First-principles data

Task: estimate the r2SCAN result for interstitial sulfur in B8 AlP.
Answer: binding energy of one added S atom -1.04 eV, volume that one added S atom takes up 26.3 Å³ and change of the cell's net moment with one S atom added 0.00 μB